{"compound": "CsBr", "space_group": "Pm-3m, cubic", "system": "cell parameters taken from CsCl", "method": "GW (G0W0 from PBE)", "calculated bandgap [eV]": 6.60, "measured": "unstrained CsBr (CsCl type, Pm-3m): band gap = 7.3 eV (mostly low-temperature values)"}